formula & symmetry & functional & result \\
\hline
rutile-type ZrO2 & - & rigid-ion Morse (force field) & conventional cell volume (Z = 2) 76.77 Å³ \\
KAlH2F2 & Pc, monoclinic & r2SCAN+rVV10 & volume of the conventional unit cell 144.7 Å³; number of atoms in the cell 12 \\
Ti2GaSi2 & C2/m & r2SCAN & volume of the unit cell (Z = 2) 149.8 Å³; volume per atom 14.98 Å³ \\
ZnO & F-43m, cubic & PBE & volume of the unit cell (Z = 4) 99.18 Å³ \\